Computed values

| Formula | Space group | Functional | Result |
|---|---|---|---|
| In3GaSeS3 | Pm | PET-OMat-S+D3(BJ) (machine-learned potential) | volume of the conventional unit cell 205.9 Å³; number of formula units Z 1 |
| La5MgAl2 | Amm2 | DFT (PBEsol) | volume of the conventional unit cell 452.8 Å³; number of formula units Z 2 |
| MgCu2GeSe4 | I-4 | DFT (PBEsol) | volume of the conventional unit cell (Z = 2) 358.2 Å³ |
| CaHg2CdF6 | P4/nmm | DFT (PBEsol) | volume of the conventional unit cell (Z = 2) 306.8 Å³ |
| BeBr2·H2O | Cmc2_1 | r2SCAN+rVV10 | volume of the conventional unit cell (24 atoms) 407.3 Å³ |
| Ag2SeO4 | Fddd | HSE06 hybrid DFT | volume of the conventional unit cell (56 atoms) 859.0 Å³ |
| PtVO4 | I41md | r2SCAN+U+rVV10 | volume of the conventional unit cell (24 atoms) 246.7 Å³; volume per atom 10.28 Å³ |
| In5AlAs3Sb3 | P3m1 | vdW-DF3-opt2 | volume of the conventional unit cell 373.9 Å³; number of formula units Z 1; volume per atom 31.16 Å³ |